Cu5Co6Ga (space group Cmmm) was studied in HSE06 (remark: doubtful: it relaxed to a cell whose proportions differ from the given one's by over 8%), where its conventional cell volume equals 293.3 Å³ and its number of formula units Z equals 2.